Calculated properties

r²SCAN gives Sr2CaCu2 (space group P4/mbm, No. 127) a mean imaginary part of the interband dielectric function from 800 to 2500 nm of 40. r²SCAN predicts that Ti4GeC2Sb (space group P-6m2, No. 187) has a mean imaginary part of the interband dielectric function from 800 to 2500 nm of 33. r²SCAN gives LiSmSn2 (space group Cmcm, No. 63) a mean imaginary part of the interband dielectric function from 800 to 2500 nm of 32. r²SCAN gives Rh4InSb3 (space group Pm, No. 6) a mean imaginary part of the interband dielectric function from 800 to 2500 nm of 23. r²SCAN predicts that BaRh2B2 (space group Fddd) has a mean imaginary part of the interband dielectric function from 800 to 2500 nm of 21. r²SCAN gives CaIrIn4 (space group Pmma, No. 51) a mean imaginary part of the interband dielectric function from 800 to 2500 nm of 20. r²SCAN gives Y3Al4Si2 (space group P-62m, No. 189) a mean imaginary part of the interband dielectric function from 800 to 2500 nm of 33. r²SCAN+rVV10 predicts that La6As5Se (space group C2/m) has a mean imaginary part of the interband dielectric function from 800 to 2500 nm of 0.60.